crystal  symmetry  theory  result
MgNb₄O₁₀ (magnesium niobium oxide)  No. 1  r2SCAN meta-GGA  electron polaron coupling constant α 1.39; Eb (electron polaron) 106 meV; Fröhlich coupling constant α for holes 1.93; binding energy E_pol of a hole polaron 145 meV; m* (hole polaron) 3.5 m₀; averaged LO-phonon energy ELO 73 meV
CsCeCoS₃ (cesium cerium cobalt sulfide)  No. 63  HSE06 hybrid DFT  theoretical Eg 1.07 eV
Rb2KYF6  Fm-3m  r2SCAN meta-GGA  Vzz at the Rb nucleus 0.00 ×10²¹ V/m²; Vzz at the K nucleus 0.00 ×10²¹ V/m²; Vzz at the Y nucleus 0.00 ×10²¹ V/m²; Vzz at the F nucleus -0.78 ×10²¹ V/m²; (Vxx − Vyy)/Vzz at the F site 0.00
LiBH₃  No. 12  r²SCAN+rVV10  atomic volume 7.1 Å^3/atom
CaNiGe (calcium nickel germanide)  No. 129  r2SCAN meta-GGA  optical reflectivity R at 450 nm 36 %; optical reflectivity R at 550 nm 50 %; optical reflectivity R at 633 nm 46 %; optical reflectivity R at 650 nm 46 %
amorphous Ge21Si9S70  -  a learned potential  volumetric mass density 2.098 g/cm3; total atomic number density 31.409 atoms/nm³; ⟨CN⟩ 2.611
InMoF6  C2/m  HSE06 hybrid DFT  theoretical Eg 3.32 eV
intermetallic YCuZnAl₂  No. 107  r2SCAN meta-GGA  incompressibility 96 GPa